Calculated properties

Cu2In3Y3 (#189) / DFT (r2SCAN) / unit cell volume (8 atoms): 183.4 Å³
AsMgSe3 (#148) / HSE06+D3 / unit cell volume (hexagonal axes): 757.4 Å³ / number of formula units Z: 6
Bi2Te (#129) / rev-vdW-DF2 / unit cell volume: 189.3 Å³ / number of atoms in the cell: 6
BaCu2Se2 (#164) / SevenNet-0 (machine-learned potential) / unit cell volume (5 atoms): 116.6 Å³ / volume per atom: 23.32 Å³
As2CuGa3Se2 (#115) / MACE-MPA-0 (machine-learned potential) / unit cell volume: 186.1 Å³ / number of atoms in the cell: 8 / volume per atom: 23.26 Å³
Mo4TiZr (#216) / MACE-MPA-0 (machine-learned potential) / unit cell volume: 421.8 Å³ / number of atoms in the cell: 24 / volume per atom: 17.57 Å³
CdPb2S4Sn (#166) / hybrid DFT (HSE06) / unit cell volume (hexagonal axes, 24 atoms): 585.9 Å³
Sn3SeTe2 (Immm) / DFT (PBEsol) / unit cell volume: 353.4 Å³ / number of formula units Z: 2
AuKS (#63) / PBEsol+D3(BJ) / unit cell volume (12 atoms): 291.3 Å³
BaInSrZn6 (#156) / hybrid DFT (HSE06) / unit cell volume: 206.3 Å³ / number of atoms in the cell: 9
SrMgAg4Sn2 (R-3m) / DFT (r2SCAN) / unit cell volume (hexagonal axes, Z = 3): 538.3 Å³
GeO8SiSn2 (#5) / PBE+D3(BJ) / unit cell volume: 371.3 Å³ / number of atoms in the cell: 24
Au2InSn (P-6m2) / MACE-MPA-0 (machine-learned potential) / unit cell volume (4 atoms): 94.16 Å³ / volume per atom: 23.54 Å³
PbSb2O6-type SrSb2O6 (P-31m) / hybrid DFT (HSE06) / unit cell volume: 130.7 Å³ / number of formula units Z: 1
nickel(II) oxide (#225) / r²SCAN+U / unit cell volume: 73.20 Å³ / number of atoms in the cell: 8 / volume per atom: 9.150 Å³
AgAuPd10 (#123) / EAM (force field) / unit cell volume: 180.7 Å³ / number of formula units Z: 1
F6Na2Rh (#162) / DFT (r2SCAN) / unit cell volume (9 atoms): 117.1 Å³
Pt2S2Se4Ti (#164) / GFN1-xTB (tight binding) (remark: doubtful: it relaxed to a cell whose proportions differ from the given one's by over 8%) / unit cell volume (9 atoms): 162.4 Å³ / volume per atom: 18.04 Å³
K2PdTe2 (Immm) / r²SCAN+rVV10 / unit cell volume: 319.4 Å³ / number of formula units Z: 2
yttrium orthoaluminate (#167) / r²SCAN+rVV10 / unit cell volume (hexagonal axes): 300.6 Å³ / number of atoms in the cell: 30 / volume per atom: 10.02 Å³
Ga3InS4 (#156) / r²SCAN+rVV10 / unit cell volume: 181.8 Å³ / number of formula units Z: 1
Cs4SSeTe4Tl4 (#2) / DFT (PBEsol) / unit cell volume (14 atoms): 576.4 Å³
C6H6Se4 (#4) / rVV10 / unit cell volume (32 atoms): 443.8 Å³
CClLa2N3 (#65) / DFT (r2SCAN) / unit cell volume (28 atoms): 511.0 Å³